DFT results

## La4BiTe3 in I4/mmm
r2SCAN+rVV10 results
E_above_hull: 0.0 meV/atom
cohesive energy: 5.09 eV per atom
electronic DOS g(E_F): 0.57 per eV per atom
band-structure Sommerfeld coefficient γ_band: 10.80 mJ/(mol K²)
volumetric mass density: 6.93 g/cm3
formation energy with SOC: -1.711 eV per atom

## Sr2RhPd3As4 in P-4m2
DFT (r2SCAN) results
E_above_hull: 55 meV/atom
cohesive energy: 4.10 eV per atom
electronic DOS g(E_F): 0.59 per eV per atom
band-structure Sommerfeld coefficient γ_band: 13.9 mJ/(mol K²)
volumetric mass density: 7.55 g/cm3

## HfMn4In in F-43m
DFT (r2SCAN) results
E_above_hull: 29 meV/atom
cohesive energy: 3.70 eV per atom
electronic DOS g(E_F): 0.76 per eV per atom
band-structure Sommerfeld coefficient γ_band: 10.68 mJ/(mol K²)
volumetric mass density: 8.84 g/cm3
formation energy with SOC: -0.089 eV per atom

## niobium(IV) oxide (NbO2) in C2/m
DFT (r2SCAN) results
E_above_hull: 47 meV/atom
cohesive energy: 6.78 eV per atom
electronic DOS g(E_F): 0.14 per eV per atom
band-structure Sommerfeld coefficient γ_band: 1.02 mJ/(mol K²)
volumetric mass density: 5.11 g/cm3
experiment: NbO2 (I41/a): density = 5.9 g/cm³ (single crystal, 293 K); NbO2 (tetragonal, I41/a): cohesive energy = 6.9272 eV per atom (0 K)